First-principles data

| compound | space group | functional | mass-specific heat capacity at 300 K [J/g·K] |
|---|---|---|---|
| Sr3NiScO6 | C2/c | r²SCAN+U | 0.499 |
| In7GaP8 | F-43m | r²SCAN+rVV10 | 0.321 |